Task: estimate the r2SCAN result for KBa2P5O15 [Pc].
Answer: total (electronic + ionic) dielectric constant 7.0

Task: estimate the r2SCAN+U result for KPuSn2F8 [P-1].
Answer: formation energy -3.08 eV per atom

Task: estimate the r2SCAN+rVV10 result for 3R-molybdenum(IV) selenide.
Answer: vibrational Helmholtz energy A_vib at 50 K 38 meV per atom, vibrational Helmholtz energy A_vib at 100 K 35 meV per atom, vibrational Helmholtz energy A_vib at 200 K 20 meV per atom, vibrational Helmholtz energy A_vib at 298 K -5 meV per atom, vibrational Helmholtz energy A_vib at 600 K -124 meV per atom and vibrational Helmholtz energy A_vib at 1000 K -340 meV per atom

Task: estimate the r2SCAN result for monoclinic calcium gadolinium oxoborate (Ca4GdO(BO3)3) [#8] (remark: has imaginary modes).
Answer: most negative phonon frequency -21 cm^-1, phonon cutoff frequency 1365 cm^-1 and highest zone-centre LO frequency 1357 cm^-1

Q: What does PET-OMat-S (machine-learned potential) give for Au2NiGa [P4/mmm]?
A: The lowest zone-center optical phonon frequency (negative if imaginary) is 38.80 cm^-1.

Task: estimate the mBEEF result for BaIr2O6 [P-31m].
Answer: formation energy -1.42 eV per atom

Task: estimate the r2SCAN+U+rVV10 result for triclinic InCrSbF6 [#1].
Answer: stiffness coefficient c45 6.5 GPa, stiffness coefficient c46 -0.3 GPa and stiffness coefficient c56 -0.9 GPa

Q: What does r2SCAN+rVV10 give for orthorhombic TcOCl2 [#71]?
A: The DOS at the Fermi level is 0.41 per eV per atom.

Task: estimate the r2SCAN with HSE06 band edges result for a missing hafnium atom in beta-hafnium molybdate [#15].
Answer: ZPL position for hole capture by a center of charge -2 2.24 eV, crossing-point barrier for nonradiative multiphonon hole capture by the center in charge state -2 0.25 eV and full width at half maximum of the emission band at 300 K for hole capture at charge -2 0.60 eV

Task: estimate the r2SCAN result for tetragonal Ta3B2 [#127].
Answer: volume-normalised absorption cross-section of a small spherical particle in water over 400–700 nm 12 μm²/μm³ and volume-normalised absorption cross-section of a small spherical particle in water over 700–1350 nm 5.0 μm²/μm³

Task: estimate the r2SCAN+rVV10 result for amorphous Sb34Te34Se32 (at.%) (remark: a learned potential made the glass).
Answer: density ρ 5.589 g/cm³, E 22.141 GPa, mean coordination number (MCN) 2.632, average bond length 2.770 Å and formation energy -0.084 eV per atom

Q: What does r2SCAN, for the best-conducting or the mean polarisation give for cubic FeCo3 [#225] (remark: above a zero of ε1 at 6.75 eV that is too damped to count)?
A: The lowest plasmon energy for the most conductive or the average polarisation is 15.50 eV.

Task: estimate the HISS+SOC result for monoclinic Pb4SSe2Te [#10] (-1.6% (001) biaxial strain) (remark: doubtful: the gap is so narrow that the bands may be crossed or inverted).
Answer: calculated Eg 0.07 eV

Q: What does r2SCAN give for tetragonal MgRhSn4 [#140]?
A: The unscreened Drude ħω_p is 4.41 eV, the smallest principal value of unscreened ħω_p is 3.42 eV, the energy of the lowest plasmon mode is 14.04 eV, the plasmonic FOM (−Re ε/Im ε) at 633 nm is 0.14, the solar-weighted absorptance of an optically thick sample is 36 % and the visible light transmission (VLT) through a 10 nm film is 17 %.

Q: What does r2SCAN+U give for CrVO4-type titanium(III) orthophosphate?
A: The EFG Vzz (Ti) is -4.54 ×10²¹ V/m², the quadrupole asymmetry parameter for titanium is 0.54, the absolute value of the nuclear quadrupole coupling constant of titanium is 27.1 MHz, the frequency of the uppermost Ti NQR line is 5.64 MHz, the EFG Vzz (P) is 0.59 ×10²¹ V/m² and the quadrupole asymmetry parameter for phosphorus is 0.99.

Q: What does r2SCAN give for monoclinic Tm2Mo3Si4 [#14]?
A: The orbital-resolved DOS at EF for Tm 5d (eV⁻¹ per Tm atom) is 0.18, the orbital-resolved DOS at EF for Mo 4d (eV⁻¹ per Mo atom) is 0.63 and the orbital-resolved DOS at EF for Si 3p (eV⁻¹ per Si atom) is 0.065.

Task: estimate the r2SCAN+rVV10 and r2SCAN result for cubic Tl3NbSe4 [#217].
Answer: largest longitudinal piezoelectric stress constant 0.54 C m⁻², absolute hydrostatic piezoelectric constant dh 0.0 pC/N, longitudinal g_max 324 mV m/N, max. coupling kt² 5.5 %, maximum clamped-film piezoelectric constant e31,f 0.90 C m⁻² and largest energy harvesting figure of merit e31,f²/ε 4.4 GPa

Q: What does r2SCAN+rVV10 with HSE06 band edges give for a Xe(111)/Cu3PSe4(010) heterostructure?
A: The valence band offset ΔEv (positive if lower in Cu3PSe4) is -2.84 eV and the conduction band offset ΔEc (positive if lower in Cu3PSe4) is 3.06 eV.

Task: estimate the r2SCAN+rVV10 result for CaZn2Sb2 [P-3m1].
Answer: splitting of the top two valence bands 0.00 eV

Task: estimate the r2SCAN+rVV10 result for CuHgSeBr [Pmma].
Answer: formation energy -0.33 eV per atom

Q: What does PBEsol give for Sr4HfGe3O12 [P-1]?
A: The cell volume per atom is 11.6 Å^3/atom.

Q: What does r2SCAN give for TiFeIrSn [F-43m]?
A: The Fe spin moment magnitude (with SOC) is 2.29 μ_B.

Q: What does HSE06 give for monoclinic AlSe2 [#12]?
A: The calculated Eg is 1.70 eV.

Q: What does r2SCAN+SOC give for tetragonal TiTaCo2 [#123]?
A: The mL(Co) with spins along the c direction is 0.067 μ_B and the Co orbital moment for magnetization along the a axis is 0.068 μ_B.

Q: What does r2SCAN give for tetragonal LiNpS2 [#141]?
A: The magnetization is 0.53 T.

Q: What does r2SCAN+rVV10 give for triclinic C8H18Cl2N6O4Pt [#2]?
A: The density of states effective mass for electrons is 12 mₑ, the conduction band effective density of states Nc at 300 K is 9.9e+20 per cm³, the CB1–CB2 separation is 0.36 eV, the valence-band hole effective mass is 4.5 mₑ, the valence-band density-of-states effective mass is 6.2 mₑ and the effective density of states at the valence band edge at 300 K is 3.9e+20 per cm³.

Task: estimate the r2SCAN result for MgHf2Ru5B2 [P4/mbm].
Answer: ε″ (interband, 0.5 eV) 77, ε″ (interband, 0.75 eV) 55, ε″ (interband, 1 eV) 34, ε″ (interband, 1.25 eV) 24, ε″ (interband, 1.5 eV) 17 and ε″ (interband, 2 eV) 15

Task: estimate the r2SCAN result for Sr2Rh6As5 [I4/mmm].
Answer: formation energy -0.81 eV per atom

Q: What does HSE06 give for trigonal Cd3Hg3S2Se4 [#156]?
A: The calculated Eg^dir is 0.468 eV.

Task: estimate the r2SCAN result for tetragonal TaMnPt6 [#123].
Answer: magnetization 0.47 T and Fermi-level spin polarization 7 %

Q: What does r2SCAN+rVV10 give for orthorhombic Cs2CuCrSe4 [#70]?
A: The cell volume per atom is 31.2 Å^3/atom.

Q: What does r2SCAN give for AlTaO4 [P2/c]?
A: The GH is 113.3 GPa, the aggregate Young's modulus Y (VRH) is 292.6 GPa, the VRH Poisson's ratio is 0.291, the polycrystalline longitudinal elastic wave velocity vl is 7.167 km/s, the aggregate shear-wave velocity VS is 3.892 km/s and the elastic-constant Debye temperature TD is 598.9 K.